trigonal Al<sub>2</sub>Ru<sub>7</sub> in P-3m1, #164 | PET-OMat-S (machine-learned potential) | bulk modulus K 236 GPa
CaSnO3 in R-3, +2.25% shear strain between [0001] and [1-100] | rigid-ion Morse (force field) | ΔE vs. the undeformed cell 1.331 meV per atom | shear stress τ 1.401 GPa